DFT results

1. Ti3C2Sb (P6_3/mmc): r2SCAN width of hyperbolic range 0.00 eV, mean interband ε2 from 800 to 2500 nm 37
2. Cr2VO6 (P4_2/mnm): r2SCAN+U net magnetic moment 0.56 μB per atom
3. ZnFe3(P2O7)2 (P2_1/c): r2SCAN+U other spins edge below the valence band top 0.86 eV, other spins edge above the conduction band bottom 0.05 eV
4. V9O17 (P1): r2SCAN+U calculated least direct gap 0.23 eV
5. KPbPu2Cl8 (P2/m): r2SCAN+U band centre from the Fermi level (filled shells, Pu 6d) -5.54 eV, electrons per atom (filled shells, Pu 5f) 5.6, band centre from the Fermi level (filled shells, Pu 5f) -1.45 eV, electrons per atom (filled shells, Cl 3p) 5.4, band centre from the Fermi level (filled shells, Cl 3p) -5.09 eV
6. BaPdBi (P63/mmc): r2SCAN+rVV10 bulk modulus 51 GPa
7. CaMg6Zn2 (P4/mmm): r2SCAN width of hyperbolic range 0.00 eV, mean interband ε2 from 800 to 2500 nm 40
8. Mn3Co3Ga2 (R3m): r2SCAN mean linear thermal expansion at 300 K in the full quasi-harmonic approximation by r2SCAN 12.9 10⁻⁶/K, share of the positive part of the expansion at 300 K that modes with a negative Grüneisen parameter cancel, by r2SCAN 0.00 %
9. YCuAgAl (F-43m): r2SCAN colour CIELAB (L*) 78, colour CIELAB (a*) -8, colour CIELAB (b*) 7, colour CIELAB (C*) 11
10. VSi (P213): the learned potential PET-OMATPES, at its own relaxed structure and not DFT's volume in a learned potential, at its own relaxed structure 13.15 Å³ per atom, formation energy in a learned potential, at its own relaxed structures -0.425 eV per atom, energy above rivals in a learned potential, at its own relaxed structures 125 meV per atom
11. Sc5Ir6Ga (Immm): r2SCAN elastic constant (C44) 97.5 GPa, elastic constant (C55) 77.4 GPa, elastic constant (C66) 94.9 GPa
12. Zr3InN (Cmcm): r2SCAN highest phonon energy 64 meV
13. Ag3Sc3ZrS8 (R-3m): r2SCAN with spin–orbit coupling undoped Seebeck coefficient (900 K) 273 μV/K
14. Ba2Pd6BiTe (C2/m): r2SCAN+rVV10 calculated band gap with spin-orbit coupling 0.00 eV
15. La6AsS5 (C2/m): r2SCAN net magnetic moment 0.00 μB per atom
16. Li4Sm3Ge4 (Immm): r2SCAN nearest neighbours (Ge–Ge) 2.51 Å, nearest neighbours (Li–Li) 2.58 Å, nearest neighbours (Li–Ge) 2.61 Å, nearest neighbours (Sm–Ge) 3.05 Å, nearest neighbours (Li–Sm) 3.09 Å
17. Fe2MnGa (I4/mmm), (101) surface, ending in Mn over Fe: r2SCAN work function 3.60 eV
18. AlOCl/MoS2 van der Waals heterostructure: r2SCAN+rVV10 with HSE06 band edges (remark: this method failed a lab check: barrier for holes) hole barrier from the lower sheet into the upper 2.63 eV
19. LaRu2SiAs (I4mm): r2SCAN mean Bader charge (La) 1.59 e, mean Bader charge (Ru) -0.69 e, mean Bader charge (Si) 0.36 e, mean Bader charge (As) -0.56 e
20. TlAlF4 (C2/c): r2SCAN electronic permittivity 2.77, refractive index 1.66, birefringence 0.110, reflectance below the gap 0.062, electronic polarisability 7.23 Å³ per formula unit, highest polar longitudinal frequency 767 cm-1
21. RbLuO2 (10-14) on Ho2O2Se (0001): r2SCAN+rVV10 work of separation 0.992 J/m², shortest distance across 2.27 Å, interface dipole -2.22 eV
22. P21 HfZrO4(001) [ferroelectric hafnia (100)] on R3m Sb2TeSe2(0001): r2SCAN+rVV10 with HSE06 band edges valence offset (film less substrate) -3.67 eV, conduction offset (film less substrate) 1.55 eV
23. CsNaCdCl4 (P2_1/m): r2SCAN+rVV10 hole mass (along b) 0.65 m_e, hole mass (along [101]) 21 m_e
24. scheelite CaWO4, electron carriers: r2SCAN with spin–orbit coupling Seebeck coefficient at 900 K (doping 1e+18 per cm³) -822 μV/K, Seebeck coefficient at 900 K (doping 1e+19 per cm³) -624 μV/K, Seebeck coefficient at 900 K (doping 1e+20 per cm³) -426 μV/K, Seebeck coefficient at 900 K (doping 1e+21 per cm³) -231 μV/K